DFT results

formula  space group  functional  result
Pt$_{4}$SSe$_{9}$W  P3m1  rev-vdW-DF2  unit cell volume (Z = 1) 312.9 Å³
Ga$_{3}$N$_{2}$Sb  R3  PET-OMat-S (machine-learned potential)  unit cell volume (hexagonal axes) 656.4 Å³; number of formula units Z 6; volume per atom 18.23 Å³
AgNaO$_{6}$TiW  R3  PBE  unit cell volume (hexagonal axes, 30 atoms) 355.9 Å³; volume per atom 11.86 Å³
MgCd24Be5Se30  C2  HSEsol  unit cell volume 3062 Å³; number of formula units Z 2